V3OF11 (P1) by r²SCAN+U+rVV10 => electron mass (at 3° from [110]) 9.2 m_e, electron mass (at 7° from [1−10]) 45 m_e
SrZrCl6 (R-3) by r²SCAN+rVV10 => electron density of states mass 8.0 m_e, effective density of conduction states at 300 K 5.6e+20 per cm³, distance to the next conduction band 0.01 eV, hole mass 7.3 m_e, hole density of states mass 20 m_e, effective density of valence states at 300 K 2.3e+21 per cm³
CaCu3B2 (P6/mmm) by DFT-PBEsol => lowest optical phonon at the zone centre (negative if imaginary) 147.1 cm⁻¹
BaSrY4Cu2O10 (Pmc2_1) by DFT-HSE06 => sizes of the largest moments within atomic spheres (Cu) 0.71 μB
La4Ir2Zn (Cm) by DFT-r2SCAN => formation energy -0.60 eV per atom
fluorite-type AuIn2, +0.75% uniaxial strain along [110] by CHGNet 0.3.0 (machine-learned potential) => lowest optical phonon at the zone centre (negative if imaginary) 62.03 cm⁻¹
C3H6N7NaO2 (C2/c) by r²SCAN+rVV10 => electron density of states mass 7.8 m_e, effective density of conduction states at 300 K 5.4e+20 per cm³, distance to the next conduction band 0.00 eV, hole mass 4.6 m_e, hole density of states mass 8.2 m_e, effective density of valence states at 300 K 5.9e+20 per cm³
C15H17NO2S (P-1) by DFT-HSE06 => computed least direct gap 4.49 eV, computed band gap with spin-orbit coupling 4.48 eV
Mn2CoGa (Imm2), at 300 K by DFT-r2SCAN => frequency below which heat is carried in 100 nm grains (50%) 130 cm-1, frequency below which heat is carried in 100 nm grains (90%) 210 cm-1
Ba2NiIn (Cm) by r²SCAN+rVV10 => magnetic moment 0.00 μB per atom
C12H16GaNO5W (P-1) by r²SCAN+rVV10 => quadrupole coupling size (Ga) 74.2 MHz, highest NQR line (Ga) 40.1 MHz, field gradient Vzz (W) 16.3 ×10²¹ V/m², field gradient's asymmetry (W) 0.22
pašavaite (Pd3Pb2Te2) by vdW-DF2 => density of states within about 0.4 eV of the Fermi level 0.324 states/eV per atom
C14 SmOs2 by DFT-r2SCAN => mean Bader charge (Sm) 1.50 e, mean Bader charge (Os) -0.75 e
beta-Si3N4 (P63/m), Mg on Si's site next to Ti on Si's site by DFT-HSE06 (remark: the host may rearrange around Mg_Si–Ti_Si(+1)) => binding energy (positive if they attract) (Mg_Si(0) + Ti_Si(0) + h⁺ → Mg_Si–Ti_Si(+1)) 0.79 eV
Y3MnO6 (Cmc2_1) by r²SCAN+U => highest phonon frequency 682 cm-1, highest longitudinal phonon frequency at gamma 682 cm-1, mean phonon frequency 324 cm-1, Debye temperature of the mean phonon frequency 622 K, widest phonon gap 0 cm-1, zero point energy 60.3 meV/atom
SrCaCdP2 (Cmc21), at 600 K by r²SCAN+rVV10 => lattice thermal conductivity (a) 1.9 W/(m K), lattice thermal conductivity (b) 1.1 W/(m K), lattice thermal conductivity (c) 1.2 W/(m K)
P-3m1 SrMg2Sb2(0001) on R3m Sb2TeSe2(0001) by r²SCAN+rVV10 => work of separation 0.386 J/m², shortest distance across 3.10 Å
Al2SiSe (I-42d), (211) surface by DFT-r2SCAN => surface energy 0.85 J/m²
BaSi2O5 (Pnma) by DFT-r2SCAN => elastic constant (C44) 37.8 GPa, elastic constant (C55) 31.9 GPa, elastic constant (C66) 36.4 GPa
a-Al2O3-B2O3-SiO2 (32.4 mol% B2O3 and 14.8 mol% SiO2, balance Al2O3) by r²SCAN+rVV10 (remark: a learned potential made the glass) => harmonic heat capacity (500 K) 1.07 J/(g K), harmonic heat capacity (600 K) 1.15 J/(g K)
C9H7BrN2O4 (P2_1) by DFT-HSE06 => computed least direct gap 3.16 eV, computed band gap with spin-orbit coupling 3.14 eV
α-BaCu2Se2, F-on-Se substitution (F_Se), site 4c at 0.34 0.25 0.46 by r²SCAN with HSE06 band edges => transition level above valence band (+1/-1) 1.31 eV, transition level below conduction band (+1/-1) 0.37 eV
NbMoGe2 (P3m1) by DFT-PBEsol => formation energy -0.22 eV per atom
monoclinic Ga2O3, Pt-on-Ga substitution (Pt_Ga), site 4i at 0.34 0 0.19 by DD-RSH-CAM (remark: further charges may be stable) => zero phonon line (hole capture at charge 0) 4.28 eV, relaxation energy (hole capture at charge 0) 1.66 eV, mean phonon energy (hole capture at charge 0) 59 meV, lower bound on the Huang Rhys factor (hole capture at charge 0) 28.0, classical barrier to nonradiative capture (hole capture at charge 0) 1.03 eV, emission peak if radiative (hole capture at charge 0) 2.62 eV